DFT results

PBE0 predicts that the point defect V_Zn in GaInO₄Zn in P2/m, no. 10 (long-range-ordered alloy) has a metastable (0/-) thermodynamic transition level above the valence band edge of 1.60 eV and a metastable (-/2-) thermodynamic transition level above the valence band edge of 1.49 eV.
DFT (r2SCAN) predicts that the V_Se–Hᵢ pair in SeZn has a metastable (0/-) thermodynamic transition level above the valence band edge of 1.12 eV.
hybrid DFT (HSE06) predicts that the Li_Zn–S_O pair in OZn has a metastable (2+/+) thermodynamic transition level above the valence band edge of 0.05 eV, a metastable (2+/+) thermodynamic transition level below the conduction band edge of 2.48 eV, a metastable (+/0) thermodynamic transition level above the valence band edge of 1.15 eV, a metastable (+/0) thermodynamic transition level below the conduction band edge of 1.38 eV, a metastable (0/-) thermodynamic transition level above the valence band edge of 0.74 eV and a metastable (0/-) thermodynamic transition level below the conduction band edge of 1.79 eV.
DFT (r2SCAN) predicts that the Cl_O–S_O pair in β-Ga₂O₃ in C2/m, no. 12 has a metastable (4+/3+) thermodynamic transition level above the valence band edge of -0.38 eV, a metastable (3+/2+) thermodynamic transition level above the valence band edge of 0.77 eV and a metastable (2+/+) thermodynamic transition level above the valence band edge of 0.07 eV.
hybrid DFT (HSE06) gives the In_Ga–Fᵢ pair in GaN (remark: In_Ga–F_i(+1) is lower with its parts further apart; In_Ga–F_i can rearrange into a lower defect; the host may rearrange around In_Ga–F_i(+1)) a metastable (+/0) thermodynamic transition level above the valence band edge of 0.56 eV and a metastable (+/0) thermodynamic transition level below the conduction band edge of 2.64 eV.
DFT (r2SCAN) gives the Mg_Hf–V_O pair in baddeleyite-type HfO₂ a metastable (+/0) thermodynamic transition level above the valence band edge of 0.07 eV.
hybrid DFT (HSE06) gives Ga on Si's site next to N on O's site in alpha-quartz SiO2 in P3221 a metastable (2+/+) thermodynamic transition level above the valence band edge of 0.85 eV and a metastable (2+/+) thermodynamic transition level below the conduction band edge of 6.93 eV.
hybrid DFT (HSE06) predicts that interstitial H next to interstitial N in wurtzite AlN in P63mc has a metastable (0/-) thermodynamic transition level above the valence band edge of 5.46 eV, a metastable (0/-) thermodynamic transition level below the conduction band edge of 0.14 eV, a metastable (-/2-) thermodynamic transition level above the valence band edge of 3.38 eV and a metastable (-/2-) thermodynamic transition level below the conduction band edge of 2.22 eV.
hybrid DFT (HSE06) predicts that S on As's site next to interstitial H in zinc-blende GaAs in F-43m has a metastable (2+/+) thermodynamic transition level above the valence band edge of 0.79 eV and a metastable (2+/+) thermodynamic transition level below the conduction band edge of 0.56 eV.
DFT (r2SCAN) gives F on O's site next to a vacancy of O in rutile GeO2 in P42/mnm a metastable (3+/2+) thermodynamic transition level above the valence band edge of 1.42 eV and a metastable (2+/+) thermodynamic transition level above the valence band edge of 0.89 eV.
hybrid DFT (HSE06) predicts that the N_O–Ti_Zr pair in monoclinic O₂Zr in P2₁/c, no. 14 (remark: N_O–Ti_Zr(+5) may not be converged) has a metastable (6+/5+) thermodynamic transition level above the valence band edge of 0.16 eV and a metastable (6+/5+) thermodynamic transition level below the conduction band edge of 5.05 eV.
DFT (r2SCAN) predicts that the W_In–V_In pair in bixbyite In₂O₃ (remark: the host may rearrange around W_In–v_In(+3)) has a metastable (3+/2+) thermodynamic transition level above the valence band edge of 0.58 eV.